Simulation summary

Pd4Zn3In2 (space group C2/m) by DFT (r2SCAN) => Pd 4d partial density of states at the Fermi level per eV per Pd atom 0.18, Zn 3d partial density of states at the Fermi level per eV per Zn atom 0.007, In 5s partial density of states at the Fermi level per eV per In atom 0.067, In 5p partial density of states at the Fermi level per eV per In atom 0.44
Cu2MnInS4 (space group I-42m) by DFT (r2SCAN) => Cu 3d partial density of states at the Fermi level per eV per Cu atom 0.58, Mn 3d partial density of states at the Fermi level per eV per Mn atom 0.32, In 5s partial density of states at the Fermi level per eV per In atom 0.009, In 5p partial density of states at the Fermi level per eV per In atom 0.035, S 3p partial density of states at the Fermi level per eV per S atom 0.39